DFT results

According to r²SCAN+rVV10, monoclinic RbNaThSe₃ (rubidium sodium thorium selenide) (space group P2₁/m) has an average partial charge on rubidium by Bader partitioning of 0.78 e, an average partial charge on sodium by Bader partitioning of 0.86 e, an average partial charge on thorium by Bader partitioning of 2.23 e and an average partial charge on selenium by Bader partitioning of -1.29 e.
At the r2SCAN level, hexagonal Cr-Mn-Pt compound CrMnPt₆ (space group P-6m2) shows an average partial charge on chromium by Bader partitioning of 1.18 e, an average partial charge on manganese by Bader partitioning of 1.13 e and an average partial charge on platinum by Bader partitioning of -0.38 e.
According to r²SCAN+rVV10, KCeSeS (space group R3m) has an average partial charge on potassium by Bader partitioning of 0.81 e, an average partial charge on cerium by Bader partitioning of 1.84 e, an average partial charge on selenium by Bader partitioning of -1.30 e and an average partial charge on sulfur by Bader partitioning of -1.35 e.
At the r²SCAN+rVV10 level, triclinic C₁₀H₁₆N₆O₄S (space group P-1) shows an average partial charge on carbon by Bader partitioning of 0.49 e, an average partial charge on hydrogen by Bader partitioning of 0.32 e, an average partial charge on oxygen by Bader partitioning of -1.37 e, an average partial charge on nitrogen by Bader partitioning of -1.33 e and an average partial charge on sulfur by Bader partitioning of 3.37 e.
At the r2SCAN level, monoclinic Ba-Pd-Ag compound Ba₃PdAg₃ (space group C2/m) shows an average partial charge on barium by Bader partitioning of 1.18 e, an average partial charge on palladium by Bader partitioning of -0.97 e and an average partial charge on silver by Bader partitioning of -0.86 e.
At the r2SCAN level, Ba3YSn2O9 (space group P-3m1) shows an average partial charge on barium by Bader partitioning of 1.59 e, an average partial charge on yttrium by Bader partitioning of 2.20 e, an average partial charge on tin by Bader partitioning of 2.56 e and an average partial charge on oxygen by Bader partitioning of -1.34 e.
At the r2SCAN level, monoclinic Sc-Rh-Au compound Sc₈RhAu₂ (space group C2/m) shows an average partial charge on scandium by Bader partitioning of 1.31 e, an average partial charge on rhodium by Bader partitioning of -3.83 e and an average partial charge on gold by Bader partitioning of -3.32 e.
According to r2SCAN, orthorhombic Ti₃Pt₂Si₃ (titanium platinum silicide) (space group Cmcm) has an average partial charge on titanium by Bader partitioning of 1.38 e, an average partial charge on platinum by Bader partitioning of -1.95 e and an average partial charge on silicon by Bader partitioning of -0.08 e.
According to r2SCAN, monoclinic Ba₂ScV₃O₁₁ (barium scandium vanadium oxide) (space group P2₁/c) has an average partial charge on barium by Bader partitioning of 1.68 e, an average partial charge on scandium by Bader partitioning of 2.15 e, an average partial charge on vanadium by Bader partitioning of 2.24 e and an average partial charge on oxygen by Bader partitioning of -1.11 e.
According to r²SCAN+rVV10, (SeCl3)(AsF6) (space group P21/c) has an average partial charge on arsenic by Bader partitioning of 3.26 e, an average partial charge on selenium by Bader partitioning of 1.45 e, an average partial charge on chlorine by Bader partitioning of -0.18 e and an average partial charge on fluorine by Bader partitioning of -0.70 e.
At the r²SCAN+U+rVV10 level, monoclinic RbKMnI₄ (rubidium potassium manganese iodide) (space group P2₁/m) shows an average partial charge on rubidium by Bader partitioning of 0.84 e, an average partial charge on potassium by Bader partitioning of 0.84 e, an average partial charge on manganese by Bader partitioning of 1.14 e and an average partial charge on iodine by Bader partitioning of -0.71 e.
At the r2SCAN level, orthorhombic Sr-Ca compound Sr₃Ca₁₃ (space group Amm2) shows an average partial charge on strontium by Bader partitioning of 0.79 e and an average partial charge on calcium by Bader partitioning of -0.18 e.
At the r2SCAN level, Mg2ZrPd3 (space group P4/mmm) shows an average partial charge on magnesium by Bader partitioning of 1.58 e, an average partial charge on zirconium by Bader partitioning of 1.43 e and an average partial charge on palladium by Bader partitioning of -1.53 e.
According to r²SCAN+U+rVV10, hexagonal TlVCl₃ (thallium vanadium chloride) (space group P6₃/mmc) has an average partial charge on thallium by Bader partitioning of 0.81 e, an average partial charge on vanadium by Bader partitioning of 1.41 e and an average partial charge on chlorine by Bader partitioning of -0.74 e.
At the r2SCAN level, monoclinic La-Co-Ni compound La₄Co₂Ni₅ (space group P2/m) shows an average partial charge on lanthanum by Bader partitioning of 1.24 e, an average partial charge on cobalt by Bader partitioning of -0.59 e and an average partial charge on nickel by Bader partitioning of -0.76 e.
According to r2SCAN, orthorhombic Ti₆Pd₅Ge (titanium palladium germanide) (space group Cmmm) has an average partial charge on titanium by Bader partitioning of 1.24 e, an average partial charge on palladium by Bader partitioning of -1.28 e and an average partial charge on germanium by Bader partitioning of -1.01 e.
According to r²SCAN+rVV10, monoclinic Tl₃Br₅Cl (space group C2/m) has an average partial charge on thallium by Bader partitioning of 0.96 e, an average partial charge on bromine by Bader partitioning of -0.46 e and an average partial charge on chlorine by Bader partitioning of -0.60 e.
According to r2SCAN, Li2UO4 (space group Pnma) has an average partial charge on lithium by Bader partitioning of 0.90 e, an average partial charge on uranium by Bader partitioning of 3.01 e and an average partial charge on oxygen by Bader partitioning of -1.20 e.
At the r²SCAN+U level, Cs3Li2UBr9 (space group P-3m1) shows an average partial charge on cesium by Bader partitioning of 0.87 e, an average partial charge on lithium by Bader partitioning of 0.91 e, an average partial charge on uranium by Bader partitioning of 2.24 e and an average partial charge on bromine by Bader partitioning of -0.74 e.
According to r2SCAN, tetragonal La₂Rh₄Ge₃As (space group P-4m2) has an average partial charge on lanthanum by Bader partitioning of 1.61 e, an average partial charge on rhodium by Bader partitioning of -0.73 e, an average partial charge on germanium by Bader partitioning of 0.01 e and an average partial charge on arsenic by Bader partitioning of -0.31 e.
At the r2SCAN level, monoclinic Ta-W compound Ta₅W (space group C2/m) shows an average partial charge on tantalum by Bader partitioning of 0.17 e and an average partial charge on tungsten by Bader partitioning of -0.86 e.
According to r2SCAN, tetragonal Pt₂NiGe (platinum nickel germanide) (space group I4/mcm) has an average partial charge on platinum by Bader partitioning of -0.52 e, an average partial charge on nickel by Bader partitioning of 0.31 e and an average partial charge on germanium by Bader partitioning of 0.73 e.
At the r2SCAN level, wolframite-type InVO₄ shows an average partial charge on indium by Bader partitioning of 2.04 e, an average partial charge on vanadium by Bader partitioning of 2.38 e and an average partial charge on oxygen by Bader partitioning of -1.11 e.
At the r2SCAN level, rhombohedral SrAm₂(PO₄)₂ (space group R-3m) shows an average partial charge on strontium by Bader partitioning of 1.69 e, an average partial charge on americium by Bader partitioning of 1.61 e, an average partial charge on phosphorus by Bader partitioning of 3.86 e and an average partial charge on oxygen by Bader partitioning of -1.58 e.
According to r2SCAN, orthorhombic Ba-Pt-Au compound Ba₆PtAu₅ (space group Cmmm) has an average partial charge on barium by Bader partitioning of 1.23 e, an average partial charge on platinum by Bader partitioning of -1.52 e and an average partial charge on gold by Bader partitioning of -1.18 e.
At the r2SCAN level, monoclinic Cu-Au-Al compound Cu₃Au₈Al₂ (space group C2/m) shows an average partial charge on copper by Bader partitioning of 0.19 e, an average partial charge on gold by Bader partitioning of -0.57 e and an average partial charge on aluminum by Bader partitioning of 2.01 e.
According to r²SCAN+rVV10, monoclinic Cs₄GeSiS₆ (space group Cm) has an average partial charge on cesium by Bader partitioning of 0.82 e, an average partial charge on germanium by Bader partitioning of 1.41 e, an average partial charge on silicon by Bader partitioning of 2.66 e and an average partial charge on sulfur by Bader partitioning of -1.23 e.
At the r²SCAN+U level, monoclinic NaSmCoWO₆ (space group P2₁) shows an average partial charge on sodium by Bader partitioning of 0.89 e, an average partial charge on samarium by Bader partitioning of 2.22 e, an average partial charge on cobalt by Bader partitioning of 1.45 e, an average partial charge on tungsten by Bader partitioning of 3.16 e and an average partial charge on oxygen by Bader partitioning of -1.29 e.
According to r2SCAN, monoclinic Sr-Ca-Ag compound Sr₃Ca₂Ag₄ (space group C2/m) has an average partial charge on strontium by Bader partitioning of 1.27 e, an average partial charge on calcium by Bader partitioning of 1.19 e and an average partial charge on silver by Bader partitioning of -1.55 e.
According to r²SCAN+rVV10, monoclinic Ba₂(ClO₂)₄·7H₂O (space group C2/c) has an average partial charge on barium by Bader partitioning of 1.70 e, an average partial charge on hydrogen by Bader partitioning of 0.63 e, an average partial charge on chlorine by Bader partitioning of 0.96 e and an average partial charge on oxygen by Bader partitioning of -1.07 e.
At the r²SCAN+U+rVV10 level, monoclinic Rb₂CdFeCl₆ (rubidium cadmium iron chloride) (space group C2/m) shows an average partial charge on rubidium by Bader partitioning of 0.88 e, an average partial charge on cadmium by Bader partitioning of 1.22 e, an average partial charge on iron by Bader partitioning of 1.37 e and an average partial charge on chlorine by Bader partitioning of -0.72 e.
According to r2SCAN, NiCu2Zn2 (space group Cmmm) has an average partial charge on nickel by Bader partitioning of -0.24 e, an average partial charge on copper by Bader partitioning of -0.07 e and an average partial charge on zinc by Bader partitioning of 0.19 e.